{"formula": "nordenskiöldine (CaB2SnO6)", "xc": "WC", "unit cell volume (hexagonal axes) [Å³]": 329.7, "number of formula units Z": 3}
{"formula": "monoclinic Sr4Mg2Sb3As", "sg": "Cm, No. 8", "xc": "WC", "unit cell volume [Å³]": 641.4, "number of formula units Z": 2}
{"formula": "monoclinic MnSnSb2O8", "sg": "C2/m, No. 12", "xc": "PET-OMat-S (machine-learned potential)", "unit cell volume (24 atoms) [Å³]": 357.1, "volume per atom [Å³]": 14.88}
{"formula": "orthorhombic Pd-Fe-Co compound Pd2FeCo", "sg": "Imm2, No. 44", "xc": "r2SCAN", "remark": "doubtful: it relaxed to a cell whose proportions differ from the given one's by over 8%", "unit cell volume (8 atoms) [Å³]": 108.6}